Calculated properties

Ca2ScTaO6 (P21/c) by r2SCAN -> Fröhlich coupling constant α for electrons 2.58, stabilisation energy of the electron polaron 210 meV, mean energy of the longitudinal polar phonons 79 meV
Ge–As–Se glass (32 at.% Ge, 28 at.% As and 40 at.% Se) by r²SCAN+rVV10 (remark: a learned potential made the glass) -> constant-volume specific heat (harmonic approximation, 100 K) 0.220 J g⁻¹ K⁻¹, constant-volume specific heat (harmonic approximation, 150 K) 0.268 J g⁻¹ K⁻¹, constant-volume specific heat (harmonic approximation, 200 K) 0.291 J g⁻¹ K⁻¹, constant-volume specific heat (harmonic approximation, 250 K) 0.304 J g⁻¹ K⁻¹, constant-volume specific heat (harmonic approximation, 300 K) 0.311 J g⁻¹ K⁻¹, constant-volume specific heat (harmonic approximation, 400 K) 0.319 J g⁻¹ K⁻¹
rock-salt InSe (Fm-3m) by r2SCAN -> average volume per atom 25.2 Å³ per atom
C15H18FeLiN (P-1) by r²SCAN+rVV10 -> Vzz(N) -10.4 ×10²¹ V/m², EFG asymmetry parameter η at the N site 0.03, abs(CQ) for N 5.15 MHz, highest pure quadrupole resonance frequency of nitrogen 3.90 MHz
CuNi2SbO6 (R3) by r²SCAN+U -> magnitude of the Cu spin magnetic moment with spin-orbit coupling 0.96 μB, magnitude of the Ni spin magnetic moment with spin-orbit coupling 1.65 μB, magnitude of the O spin magnetic moment with spin-orbit coupling 0.16 μB
Ba3Lu2O7 (I4/mmm) by r2SCAN -> density 7.24 g cm⁻³, signed distance to the hull of all other phases (positive above) 71 meV/atom, cohesive energy 5.89 eV atom⁻¹, total density of states (TDOS) at EF 0.33 per eV per atom
La2ZnSi (Fm-3m) by BLYP (remark: without LO-TO splitting) -> highest Γ-point phonon frequency 183 cm⁻¹
Ir2Pt (I4/mmm), (100) surface, 8.2 Å film by PET-MAD-S 1.6 (machine-learned potential) -> γ_surf 2.60 J/m2
Co3Be2Ge (P-3m1) by r2SCAN -> ε″ (interband, 0.5 eV) 20, ε″ (interband, 0.75 eV) 17, ε″ (interband, 1 eV) 19, ε″ (interband, 1.25 eV) 20, ε″ (interband, 1.5 eV) 21, ε″ (interband, 2 eV) 20
CaGa2SiP3N (Cm) by r2SCAN -> effective mass of electrons 0.19 m_e
YMg5Rh2 (Immm) by r2SCAN -> shear modulus 26.0 GPa, Young's modulus 69.0 GPa, Poisson ratio (ν) 0.33, density 4.24 g cm⁻³, modulus of hydrostatic compression 66.3 GPa, universal anisotropy index A^U 2.1
C2H4N2O2 (P21/c) by r²SCAN+rVV10 shifted to the HSE06 gap -> n at 589 nm along the indicatrix axis 25° from the crystallographic c axis 1.50, nb(589 nm) 1.98, index of refraction at 589 nm along a principal axis tilted 31° from a 2.31
gamma-P3N5, uniaxial [100] strain of -1% by HSE06 -> computed minimum direct energy gap 4.907 eV
MgZnNiF6 (P-31c) by r²SCAN+U shifted to the HSE06 gap -> no(589 nm) 1.51, refractive index along the c axis at 589 nm 1.49
AuCr2Te4 (Fd-3m) by r²SCAN with spin–orbit coupling -> Au orbital moment for magnetization along the a axis 0.024 μB, Cr orbital moment for magnetization along the a axis 0.004 μB, Te orbital moment for magnetization along the a axis 0.003 μB
Mg2RhSn (P63/mmc) by r2SCAN -> formation enthalpy -0.48 eV atom⁻¹
NbW6Mo (P4/mmm) by r2SCAN -> R(450 nm) 53 %, R(550 nm) 56 %, R(633 nm) 58 %, R(650 nm) 58 %
Zn3BeSe4 (I-42m) by HSE06 -> computed minimum direct band gap 2.98 eV, computed electronic band gap Eg with SOC included 2.84 eV, computed minimum vertical band gap in the presence of SOC 2.84 eV
BaZnGa (C2/m) by r2SCAN -> C11 54.8 GPa, C12 21.8 GPa, C13 23.2 GPa, C22 73.5 GPa, C23 13.4 GPa, C33 48.6 GPa
Sc2RuCu2 (I4/mmm) by r2SCAN -> ⟨q_Bader⟩(Sc) 1.50 e, ⟨q_Bader⟩(Ru) -1.75 e, ⟨q_Bader⟩(Cu) -0.63 e
Ni4PdAu (F-43m) by r2SCAN -> average atomic basin volume of nickel from Bader analysis 10.4 Å³, average atomic basin volume of palladium from Bader analysis 15.2 Å³, average atomic basin volume of gold from Bader analysis 17.3 Å³
CrRu3 (Pmmn), (001)-oriented surface, film thickness 4.6 Å by optB88-vdW -> mean density of states in a window of roughly ±0.2 eV centred on EF 1.344 states/eV per atom
GeBi2Sb2S7 (P-3m1) by rVV10 (remark: without LO-TO splitting) -> highest Γ-point phonon frequency 262 cm⁻¹
HfSnSe4 (C2/m) by rVV10 -> frequency of the lowest Γ-point optical mode (negative values denote imaginary frequencies) 29.13 cm⁻¹
K3Y2BiO6 (C2/m) by r²SCAN shifted to the HSE06 gap with spin–orbit coupling -> index of refraction at 589 nm for light polarized perpendicular to the ab-plane 1.98, nb(589 nm) 2.11, index of refraction along a at a wavelength of 589 nm 2.11
Zr6AlGa2C3 (C2/m) by PBEsol -> polycrystalline longitudinal elastic wave velocity vl 6.109 km s⁻¹, shear sound speed (polycrystalline) 3.495 km s⁻¹, θD from the mean sound velocity 453.1 K
LaTi6O12 (Cm) by r²SCAN+U -> E_above_hull 62 meV/atom, density 4.64 g cm⁻³
Zr6IrP2 (P-62m) by r2SCAN -> R(450 nm) 51 %, R(550 nm) 57 %, R(633 nm) 59 %, R(650 nm) 60 %
Sr4IrSn8 (Pmm2) by r2SCAN -> ⟨q_Bader⟩(Sr) 1.34 e, ⟨q_Bader⟩(Ir) -1.46 e, ⟨q_Bader⟩(Sn) -0.49 e
ZrSnS2TeSe (Cc), 1/1 superlattice by SevenNet-l3i5 (machine-learned potential) -> GH 13.10 GPa, E_VRH 34.13 GPa, highest Gamma-point phonon wavenumber of the calculated cell 296.4 cm⁻¹, νH 0.303, polycrystalline longitudinal elastic wave velocity vl 3.093 km s⁻¹, shear sound speed (polycrystalline) 1.645 km s⁻¹
CoNi3As2 (Ibam) by r2SCAN -> average volume per atom 12.3 Å³ per atom
CdZn4Te4S (Imm2), electrons by r²SCAN with spin–orbit coupling -> maximum power factor divided by relaxation time at 600 K with a Seebeck coefficient magnitude of at least 100 μV/K 3.7 ×10¹⁰ W/(m K² s), maximum power factor divided by relaxation time at 900 K with a Seebeck coefficient magnitude of at least 100 μV/K 7.9 ×10¹⁰ W/(m K² s)